DFT results

Compound  Space group  Functional  Result
Ba2SrUAs4  P2/m  r2SCAN+rVV10  energy above the hull (EAH) 112 meV per atom; E_coh 4.26 eV/atom; DOS at E_F 0.26 per eV per atom; γ_bare 4.96 mJ/(mol K²); density ρ 5.99 g/cm³; E_form (SOC) -1.204 eV/atom
Cu2Pd8Pt  C2/m  r2SCAN  energy above the hull (EAH) 10 meV per atom; E_coh 4.26 eV/atom; DOS at E_F 1.24 per eV per atom; γ_bare 32.2 mJ/(mol K²); density ρ 12.3 g/cm³; E_form (SOC) -0.051 eV/atom
potassium hexafluoroplatinate(V) (KPtF6)  R-3m  r2SCAN  energy above the hull (EAH) 0.0 meV per atom; E_coh 3.40 eV/atom; DOS at E_F 0.62 per eV per atom; γ_bare 11.76 mJ/(mol K²); density ρ 4.88 g/cm³; E_form (SOC) -1.972 eV/atom
Sc3PdCu2  P-3m1  r2SCAN  energy above the hull (EAH) 3 meV per atom; E_coh 4.48 eV/atom; DOS at E_F 0.64 per eV per atom; γ_bare 9.06 mJ/(mol K²); density ρ 5.90 g/cm³
Cu2Sr3Zn9  Immm  r2SCAN  energy above the hull (EAH) 45 meV per atom; E_coh 2.08 eV/atom; DOS at E_F 0.46 per eV per atom; γ_bare 15.1 mJ/(mol K²); density ρ 5.76 g/cm³
GdLa2Mg3PtRh2  Amm2  r2SCAN  energy above the hull (EAH) 4 meV per atom; E_coh 4.46 eV/atom; DOS at E_F 0.56 per eV per atom; γ_bare 11.79 mJ/(mol K²); density ρ 7.54 g/cm³; E_form (SOC) -0.725 eV/atom
RhAg3Zn4  P4/mmm  r2SCAN  energy above the hull (EAH) 48 meV per atom; E_coh 2.65 eV/atom; DOS at E_F 0.25 per eV per atom; γ_bare 4.72 mJ/(mol K²); density ρ 9.56 g/cm³
AlSi7Ti4  I-4m2  r2SCAN  energy above the hull (EAH) 0.0 meV per atom; E_coh 5.14 eV/atom; DOS at E_F 0.27 per eV per atom; γ_bare 7.6 mJ/(mol K²); density ρ 4.00 g/cm³
MnRhTi4  P4/mmm  r2SCAN  energy above the hull (EAH) 59 meV per atom; E_coh 4.90 eV/atom; DOS at E_F 0.96 per eV per atom; γ_bare 13.62 mJ/(mol K²); density ρ 6.44 g/cm³
AuCa2IrN  P4/mmm  r2SCAN  energy above the hull (EAH) 0.0 meV per atom; E_coh 4.73 eV/atom; DOS at E_F 0.34 per eV per atom; γ_bare 4.05 mJ/(mol K²); density ρ 8.42 g/cm³; E_form (SOC) -0.826 eV/atom
Se3Ti2  C2/c  r2SCAN  energy above the hull (EAH) 85 meV per atom; E_coh 4.66 eV/atom; DOS at E_F 0.37 per eV per atom; γ_bare 4.40 mJ/(mol K²); density ρ 5.38 g/cm³
CaO6PtRa2  Fm-3m  r2SCAN  energy above the hull (EAH) 0.0 meV per atom; E_coh 4.90 eV/atom; DOS at E_F 0.24 per eV per atom; γ_bare 5.7 mJ/(mol K²); density ρ 8.56 g/cm³; E_form (SOC) -2.145 eV/atom
AlIr2PdZn2Zr3  Amm2  r2SCAN  energy above the hull (EAH) 9 meV per atom; E_coh 5.47 eV/atom; DOS at E_F 0.67 per eV per atom; γ_bare 14.13 mJ/(mol K²); density ρ 9.92 g/cm³; E_form (SOC) -0.807 eV/atom
AgCuZn2  P4/mmm  r2SCAN  energy above the hull (EAH) 24 meV per atom; E_coh 2.50 eV/atom; DOS at E_F 0.22 per eV per atom; γ_bare 2.08 mJ/(mol K²); density ρ 8.98 g/cm³
La3Sb2Se  Immm  r2SCAN+rVV10  energy above the hull (EAH) 0.0 meV per atom; E_coh 5.28 eV/atom; DOS at E_F 0.34 per eV per atom; γ_bare 4.86 mJ/(mol K²); density ρ 6.28 g/cm³; E_form (SOC) -1.785 eV/atom
Ga4Ni2Zr3  C2/m  r2SCAN  energy above the hull (EAH) 50 meV per atom; E_coh 4.82 eV/atom; DOS at E_F 0.51 per eV per atom; γ_bare 10.89 mJ/(mol K²); density ρ 7.45 g/cm³